At the LDA level, Ta2BP (P6_3/mmc) shows a volume of the conventional unit cell of 108.5 Å³, a number of formula units Z of 2 and a volume per atom of 13.56 Å³.

According to PET-OMAD-S (machine-learned potential), Hg3ZnS3Te (R3m) has a volume of the conventional unit cell (hexagonal axes, 24 atoms) of 617.7 Å³.

At the BLYP level, NaBaScWO6 (F-43m) shows a volume of the conventional unit cell (40 atoms) of 551.0 Å³.

At the r2SCAN+rVV10 level, SrAu2(NH3)2 (C2/m) shows a volume of the conventional unit cell of 287.8 Å³, a number of atoms in the cell of 22 and a volume per atom of 13.08 Å³.

According to r2SCAN, BaUO2Br6 (P-1) has a volume of the conventional unit cell of 663.4 Å³ and a number of formula units Z of 2.

According to PBEsol, Cs3TlLa4Ta4WO21 (Pm) has a volume of the conventional unit cell (34 atoms) of 611.0 Å³.

According to PET-MAD-S 1.6 (machine-learned potential), fcc silver has a volume of the conventional unit cell (4 atoms) of 69.86 Å³.

At the TM level, CaF2-type platinum dialuminide shows a volume of the conventional unit cell of 203.4 Å³ and a number of formula units Z of 4.

At the PET-OMat-S (machine-learned potential) level, Nb2Mn3Si (P6_3/mmc) shows a volume of the conventional unit cell (12 atoms) of 160.7 Å³.

According to r2SCAN+rVV10, AlPO4 (R-3) has a volume of the conventional unit cell (hexagonal axes, Z = 6) of 524.5 Å³ and a volume per atom of 14.57 Å³.

According to PBEsol, Cs3RbOCl2 (Immm) has a volume of the conventional unit cell of 527.4 Å³ and a number of atoms in the cell of 14.

At the r2SCAN level, Mg2Au3Ag4 (C2/m) shows a volume of the conventional unit cell (18 atoms) of 312.1 Å³.